At the PBEsol level, Co2Cu5Ni (space group P2/m) shows an average volume per atom of 10.9 Å^3/atom.

At the r²SCAN level, tetragonal Nd₂Fe₂O₃Se₂ (space group I4/mmm) shows an average atomic basin volume of neodymium from Bader analysis of 17.6 Å³, an average atomic basin volume of iron from Bader analysis of 10.6 Å³, an average atomic basin volume of oxygen from Bader analysis of 12.8 Å³ and an average atomic basin volume of selenium from Bader analysis of 28.2 Å³.

According to r²SCAN, tetragonal Mn₆AlGe (space group P4/mmm) has a volume-normalized absorption cross section of a small nanosphere in water (400–700 nm) of 15 μm²/μm³ and a volume-normalized absorption cross section of a small nanosphere in water (700–1350 nm) of 4.8 μm²/μm³.

According to HSE06, rhombohedral CdGaSbTe (space group R3m) has a calculated min. direct gap of 0.59 eV, a mass density of 5.61 g cm⁻³ and a formation energy with respect to competing phases of 45 meV/atom.

According to r²SCAN, cubic Zr₆In₂N (space group Fm3̄m) has an interband contribution to ε2 at 0.5 eV of 67, an interband contribution to ε2 at 0.75 eV of 69, an interband contribution to ε2 at 1 eV of 30, an interband contribution to ε2 at 1.25 eV of 32, an interband contribution to ε2 at 1.5 eV of 16 and an interband contribution to ε2 at 2 eV of 16.

According to r2SCAN+U, K4Mg3VF12 (space group Im-3m) has an E_hull of 2 meV/atom and a mass density of 3.25 g cm⁻³.

According to r2SCAN+U+rVV10, TlCdMnCl5 (space group C2/c) has an E_hull of 61 meV/atom, a mass density of 4.13 g cm⁻³ and a SOC-corrected formation energy of -1.348 eV/atom.

At the r²SCAN level, monoclinic TiPd₄Al (space group C2/m) shows a Ti-site Vzz of 1.10 ×10²¹ V/m², a Ti quadrupolar asymmetry parameter ηQ of 0.27, a Ti quadrupolar coupling constant CQ (absolute value) of 6.60 MHz, a highest nuclear quadrupole resonance frequency of titanium of 1.40 MHz, an Al-site Vzz of -1.07 ×10²¹ V/m² and an Al quadrupolar asymmetry parameter ηQ of 0.36.

According to WC, NaLiZnS2 (space group P3m1) has a hole effective mass (harmonic mean over directions) of 0.689 mₑ.

According to r2SCAN+U, orthorhombic Sr₂VMoO₆ (space group Pmmm) has an enthalpy of formation of -2.78 eV/atom.

At the a dielectric-dependent hybrid + SOC level, SrSnO3/LaScO3 on Sr0.5Pb0.5ZrO3(001) (remark: this method failed a lab check: barrier for electrons) shows a CBO (LaScO₃ relative to SrSnO₃) of 2.661 eV.

At the r²SCAN level, orthorhombic CaZnOS (space group Cmc2₁) shows a bulk modulus B of 78 GPa.